r2SCAN+D3 run on monoclinic H2MgO4Si [#6] finished: D_calc = 3.45 g/cc [observed: H2MgO4Si (phase H, Pnnm): density = 3.47 g/cm³]